| Compound | Symmetry | Theory | Result |
|---|---|---|---|
| Ni$_{7}$Fe$_{22}$O$_{40}$ | P$\bar{1}$, triclinic | r2SCAN+U | volume of the unit cell (Z = 1) 730.0 Å³ |
| BaMgAg$_{2}$ | R$\bar{3}$m, rhombohedral | HSE03 | unit cell volume (hexagonal axes, 12 atoms) 352.1 Å³ |